Simulation summary

formula	space group	method	maximum electromechanical coupling coefficient k_t² [%]	largest d33 over all crystal orientations [pC/N]	largest e33 over all crystal orientations [C/m2]	maximum e31,f [C/m2]	g33,max [mV m/N]	max. harvester FoM e31,f²/ε [GPa]
GeHgLi2O4	No. 121	r2SCAN	4.5	8.3	0.89	0.88	74.4	7.2